Li2FeF4 (space group I41/amd) was studied in r2SCAN+U, where its unit cell volume equals 289.8 Å³, its number of formula units Z equals 4 and its volume per atom equals 10.35 Å³.